Calculated properties

CoMnSi2N4 (P2221), element: Mn by r2SCAN+U+V → average Hubbard interaction ⟨U⟩ by the linear-response (LR) method at the r2SCAN level 6.45 eV, metal–ligand ⟨V⟩ (LR, r2SCAN) 0.68 eV
Li2MnFeO4 (P2/m, no. 10) by r2SCAN+U+V → average Hubbard interaction ⟨U⟩ by the linear-response (LR) method at the r2SCAN level 4.76 eV, metal–ligand ⟨V⟩ (LR, r2SCAN) 0.77 eV
Fe4B6O13 (I-42m, no. 121), element: Fe by r2SCAN+U+V → average Hubbard interaction ⟨U⟩ by the linear-response (LR) method at the r2SCAN level 6.36 eV, metal–ligand ⟨V⟩ (LR, r2SCAN) 0.97 eV